Calculated properties

Q: What does r²SCAN+D3(BJ) give for LaNaOSe (P4/nmm, tetragonal)?
A: The static dielectric constant ε_0 is 16.6.

Task: estimate the HSE06 hybrid DFT result for Rb3ErY2S6 (C2/m, monoclinic) (remark: 4f levels left out).
Answer: theoretical minimum direct band gap 3.66 eV

Q: What does r2SCAN meta-GGA give for MnNi5 (P4/mmm, tetragonal)?
A: The density of states at the Fermi level is 0.98 per eV per atom.

Task: estimate the r2SCAN meta-GGA result for LaYZnGa (F-43m).
Answer: reflectance at a wavelength of 450 nm 63 %, reflectance at a wavelength of 550 nm 58 %, reflectance at a wavelength of 633 nm 55 % and reflectance at a wavelength of 650 nm 56 %

Q: What does r2SCAN meta-GGA give for Hf2BiP (P63/mmc, hexagonal)?
A: The Hf–P nearest-neighbor distance is 2.57 Å and the Hf–Bi nearest-neighbor distance is 3.00 Å.

Task: estimate the HSE06 hybrid DFT result for CaCN2 (R-3m).
Answer: theoretical minimum direct band gap 5.67 eV

Q: What does BEEF-vdW give for Sc2ZnIn (Fm-3m, cubic)?
A: The theoretical energy band gap is 0.00 eV.

Task: estimate the HSE06 hybrid DFT result for AgCuF4 (I4/mcm, tetragonal).
Answer: theoretical minimum direct band gap 1.27 eV and theoretical energy gap including spin-orbit interaction 1.15 eV

Q: What does r2SCAN meta-GGA give for Ti6NiRh (I4/mmm, tetragonal)?
A: The reflectance dip wavelength is 510 nm and the R_min at the reflectivity dip is 49 %.

Task: estimate the r2SCAN meta-GGA result for LaRuAl (Pnma).
Answer: (ρλ)_max (worst transport axis) 28.8 ×10⁻¹⁶ Ω m²

Q: What does DFT (PBEsol) give for Ba2ZnPb (Fm-3m, cubic) (remark: without LO-TO splitting)?
A: The highest-frequency Γ mode without LO–TO splitting is 87 1/cm.

Q: What does r²SCAN+D3(BJ) give for vanadium substituting for Ta (site 4 of 4) in Ta4MoS10 (R3m, rhombohedral) (8.33% V)?
A: The unit-cell parameter a is 3.286 Å, the unit cell dimension c is 91.35 Å, the average bond length at the dopant site (6 nearest neighbors) is 2.419 Å and the ΔV_atom/V_atom is -0.387 %.